First-principles data

tetragonal intermetallic TaCo$_3$ [I4/mmm, #139]
functional: PBEsol
unit cell volume: 94.13 Å³
number of formula units Z: 2

tetragonal intermetallic Sc$_5$HfLi$_4$ [P4/mmm, #123]
functional: HSE06
unit cell volume (Z = 1): 218.3 Å³

cubic intermetallic TiPtCuAl [F$\bar{4}$3m, #216]
functional: BLYP
unit cell volume (16 atoms): 243.9 Å³
volume per atom: 15.24 Å³

orthorhombic ordered Al$_{0.5}$Ga$_{0.5}$As [Pmn2$_1$, #31]
functional: LDA
unit cell volume: 178.8 Å³
number of atoms in the cell: 8

cubic intermetallic Ni$_2$Bi [Fd$\bar{3}$m, #227]
functional: SevenNet-0 (machine-learned potential)
unit cell volume (24 atoms): 379.1 Å³
volume per atom: 15.79 Å³

orthorhombic intermetallic BaAuSn$_2$ [Cmcm, #63]
functional: r2SCAN
unit cell volume (Z = 4): 465.1 Å³

monoclinic Ba2 Bi2 Cu1 F14 Zn1 [C2/c, #15]
functional: r2SCAN
unit cell volume: 1221 Å³
number of formula units Z: 4

rhombohedral barium palladium silicide BaPdSi$_2$ [R$\bar{3}$m, #166]
functional: PET-OMAD-S (machine-learned potential)
unit cell volume (hexagonal axes): 261.3 Å³
number of formula units Z: 3

orthorhombic C2 Mo1 N2 Nb3 [Pmm2, #25]
functional: r2SCAN
unit cell volume: 87.40 Å³
number of atoms in the cell: 8

hexagonal rubidium potassium sodium arsenide Rb$_4$KNaAs$_2$ [P$\bar{6}$m2, #187]
functional: PET-OMAD-S (machine-learned potential)
unit cell volume: 298.8 Å³
number of atoms in the cell: 8

hexagonal Bi2 Ge1 Zr6 [P$\bar{6}$2c, #190]
functional: r2SCAN
unit cell volume: 410.9 Å³
number of formula units Z: 2

tetragonal zirconium niobium telluride Zr$_2$NbTe$_2$ [I4/mmm, #139]
functional: HSE06+D3(BJ)
unit cell volume (10 atoms): 220.4 Å³

monoclinic indium gallium selenide InGaSe$_2$ [C2/c, #15]
functional: LDA
remark: doubtful
unit cell volume: 389.2 Å³
number of formula units Z: 4

trigonal lanthanum nitride La$_2$N [P$\bar{3}$m1, #164]
functional: HSE06
unit cell volume (Z = 1): 79.56 Å³

Ir2Ag3 [R-3m]
functional: SevenNet-l3i5 (machine-learned potential)
unit cell volume (hexagonal axes): 246.9 Å³
number of atoms in the cell: 15

GaO(CO2)F [P63mc]
functional: r2SCAN+rVV10
unit cell volume (Z = 2): 154.4 Å³

HgRhNiIn [F-43m]
functional: HSE06
unit cell volume (16 atoms): 254.2 Å³

tetragonal Cl2 Fe2 O1 [I4/mmm, #139]
functional: r2SCAN+U
unit cell volume: 186.7 Å³
number of formula units Z: 2

monoclinic Cd8 S3 Se1 Te4 [Pm, #6]
functional: r2SCAN
unit cell volume: 488.9 Å³
number of atoms in the cell: 16

Ti3Ni3InGa2 [Amm2]
functional: MACE-MPA-0 (machine-learned potential)
unit cell volume: 264.8 Å³
number of atoms in the cell: 18

trigonal cesium praseodymium copper sulfide Cs$_{17}$Pr$_{18}$CuS$_{36}$ [P3m1, #156]
functional: HSEsol
unit cell volume: 2212 Å³
number of formula units Z: 1

cubic In3 P1 S4 [I$\bar{4}$3m, #217]
functional: r2SCAN
unit cell volume: 426.1 Å³
number of formula units Z: 2

SrLaF5 [C2/c]
functional: SevenNet-l3i5 (machine-learned potential)
unit cell volume (28 atoms): 437.7 Å³
volume per atom: 15.63 Å³

Hg3Mg3ZnSe7 [R3]
functional: PBEsol
unit cell volume (hexagonal axes, 42 atoms): 1118 Å³